{"compound": "Cu1 La2 O4", "space_group": "Fmmm", "method": "PBE+U", "cell volume V [Å³]": 407.3, "number of formula units Z": 4}
{"compound": "Bi1 Ir1 Th1", "space_group": "F-43m", "method": "r2SCAN+SOC", "cell volume V (12 atoms) [Å³]": 318.1}
{"compound": "Os1 Se6", "space_group": "P-3", "method": "r2SCAN+rVV10", "cell volume V (Z = 4) [Å³]": 658.8, "volume per atom [Å³]": 23.53}
{"compound": "Cu1 Hf1", "space_group": "Pm-3m", "method": "MACE-MPA-0 (machine-learned potential)", "cell volume V [Å³]": 33.72, "number of atoms in the cell": 2, "volume per atom [Å³]": 16.86}
{"compound": "Ga1 S6 Ti2 Tl1", "space_group": "Pmm2", "method": "PBEsol", "cell volume V (Z = 1) [Å³]": 240.6}
{"compound": "Nb1 Ru6 Si5", "space_group": "Cmmm", "method": "HSE03", "cell volume V [Å³]": 309.1, "number of atoms in the cell": 24}
{"compound": "rock-salt TiN", "space_group": "Fm-3m", "method": "PBEsol", "cell volume V (Z = 4) [Å³]": 74.41, "volume per atom [Å³]": 9.302}
{"compound": "S6 Se1 Sn4 Te1", "space_group": "R3m", "method": "r2SCAN", "cell volume V (hexagonal axes) [Å³]": 915.8, "number of formula units Z": 3}
{"compound": "Cu3Au-type TiZn3", "method": "r2SCAN", "cell volume V (4 atoms) [Å³]": 58.52, "volume per atom [Å³]": 14.63}
{"compound": "cadmoselite (CdSe)", "method": "PET-OMAD-S (machine-learned potential)", "cell volume V (Z = 2) [Å³]": 112.6}
{"compound": "ZnCoFe4O8", "space_group": "F-43m", "method": "HSE06", "cell volume V [Å³]": 600.9, "number of formula units Z": 4}
{"compound": "monoclinic Ni3Se4", "method": "MACE-MPA-0 (machine-learned potential)", "cell volume V (Z = 2) [Å³]": 237.5, "volume per atom [Å³]": 16.97}
{"compound": "Ga1 Mn1 Pd2", "space_group": "Fm-3m", "method": "SevenNet-0 (machine-learned potential)", "cell volume V (Z = 4) [Å³]": 238.9}
{"compound": "Al1 As1 Se1 Zn1", "space_group": "R3m", "method": "r2SCAN+D3(BJ)-ATM", "cell volume V (hexagonal axes, Z = 3) [Å³]": 270.3}
{"compound": "Ba2 Nb1 O6 Sn1", "space_group": "P4/mmm", "method": "PBEsol", "cell volume V [Å³]": 143.1, "number of atoms in the cell": 10}
{"compound": "Cu4 K1 S3", "space_group": "P4/mmm", "method": "r2SCAN", "cell volume V (Z = 1) [Å³]": 138.3}